Computed values

CdAg2I4 (I-42m) / GFN1-xTB (tight binding) / cell volume V: 529.8 Å³ / number of formula units Z: 2
B2 CuZr / revPBE / cell volume V (Z = 1): 35.66 Å³
barium metavanadate (Pbcn, orthorhombic) / DFT (r2SCAN) / unit cell volume: 537.1 Å³ / number of formula units Z: 4
CaCdSi (Pnma, orthorhombic) / r2SCAN+rVV10 / cell volume: 266.0 Å³ / number of formula units Z: 4
Co5Mo6Si7 (C2/m, monoclinic) / DFT (r2SCAN) / conventional cell volume (36 atoms): 436.0 Å³
Al2N5Sc2Y (I4/mmm, tetragonal) / DFT (r2SCAN) / cell volume V (Z = 2): 223.5 Å³
AgC2LaO6 (Pmc2_1, orthorhombic) / r2SCAN+rVV10 / unit cell volume: 243.6 Å³ / number of atoms in the cell: 20 / volume per atom: 12.18 Å³
GeHfI6 (R3, rhombohedral) / DFT (r2SCAN) / unit-cell volume (hexagonal axes): 989.3 Å³ / number of formula units Z: 3
AsGeLa2Pt2 (P-6m2, hexagonal) / DFT (r2SCAN) / unit cell volume (Z = 1): 136.8 Å³ / volume per atom: 22.80 Å³
ordered ZnSe0.5Te0.5 (Pmn2_1, orthorhombic) / DFT-PBE / volume of the conventional unit cell (8 atoms): 210.4 Å³
In3Cu2Co2Sb3 (P3m1) / DFT-PBEsol / unit cell volume: 189.3 Å³ / number of formula units Z: 1
TlSr2AsTe4 (Cm) / r2SCAN+rVV10 / unit cell volume (16 atoms): 563.5 Å³ / volume per atom: 35.22 Å³
Ga2Mo12NiPt (Fm-3, cubic) / DFT (r2SCAN) / unit cell volume: 962.8 Å³ / number of formula units Z: 4
cobalt (Cmcm, orthorhombic) / MACE-MPA-0 (machine-learned potential) / conventional cell volume: 43.46 Å³ / number of atoms in the cell: 4
BiCo3CuIn (P3m1, trigonal) / SevenNet-l3i5 (machine-learned potential) / unit cell volume: 89.43 Å³ / number of formula units Z: 1
CuFePd2 (I4/mmm, tetragonal) / DFT-PBEsol / cell volume (8 atoms): 105.3 Å³
Ta5NbC6 (Cmmm) / DFT-PBE / unit cell volume: 269.1 Å³ / number of formula units Z: 2
CsOH·4H2O (P1, triclinic) / DFT-PBE / unit-cell volume (15 atoms): 185.2 Å³
MgLaAgSi2 (I-4m2) / DFT (r2SCAN) / unit cell volume (10 atoms): 204.2 Å³
CMoRe (Pna2_1, orthorhombic) / DFT (r2SCAN) / unit cell volume: 144.8 Å³ / number of atoms in the cell: 12
Al2Fe9Pt (P-3m1, trigonal) / DFT (r2SCAN) / unit-cell volume (12 atoms): 150.6 Å³
cadmium selenide (Fm-3m, cubic) / rSCAN / unit cell volume (Z = 4): 183.2 Å³
stannite-type CCdTS / PBEsol+D3 / unit cell volume (16 atoms): 328.5 Å³ / volume per atom: 20.53 Å³
SrCaMn8As4 (P2/m) / MACE-MPA-0 (machine-learned potential) / unit cell volume: 228.7 Å³ / number of formula units Z: 1